Calculated properties

crystal, symmetry, method, mean field temperature [K], Curie Weiss temperature [K], magnon bandwidth [meV]
hexagonal FeHf6Ge2, P-62m, r2SCAN, 382, 382, 159